Q: What does r2SCAN+rVV10 give for YAgTa2Te6 in P-1, #2?
A: The unit cell volume is 1712 Å³, the number of formula units Z is 6 and the volume per atom is 28.53 Å³.

Task: estimate the DFT-PBEsol result for Ca6SnSe2S6 in Fm-3m.
Answer: unit cell volume (Z = 4) 1471 Å³ and volume per atom 24.51 Å³

Task: estimate the DFT-r2SCAN result for TiOF2 in R-3, #148.
Answer: unit cell volume (hexagonal axes) 1261 Å³ and number of atoms in the cell 72

Q: What does WC give for In2Ga2As3Sb in R3m, #160?
A: The unit cell volume (hexagonal axes) is 660.0 Å³ and the number of formula units Z is 3.